formula; symmetry; method; result
ClFRb; I4/mmm, tetragonal; r2SCAN+rVV10; "volume of the unit cell 287.3 Å³; number of formula units Z 4"
Ta3Ni4Be2Si2; Immm; r2SCAN; "volume of the unit cell (Z = 2) 268.8 Å³; volume per atom 12.22 Å³"
epsilon-FeSi; -; BEEF-vdW; "volume of the unit cell 87.92 Å³; number of formula units Z 4"
Al2As2Ca; P63/mmc, hexagonal; r2SCAN+rVV10; "volume of the unit cell 230.3 Å³; number of formula units Z 2; volume per atom 23.03 Å³"
Cd3ZnS4; Cm; PBEsol; "volume of the unit cell (16 atoms) 373.1 Å³; volume per atom 23.32 Å³"
AgPd2Pt3; P-3m1, trigonal; r2SCAN; "volume of the unit cell 92.46 Å³; number of atoms in the cell 6"
La2Mg16Bi; R3m; r2SCAN; volume of the unit cell (hexagonal axes, Z = 3) 1424 Å³
Cr2In2C; P63/mmc; PET-OMat-S (machine-learned potential); volume of the unit cell (Z = 2) 152.2 Å³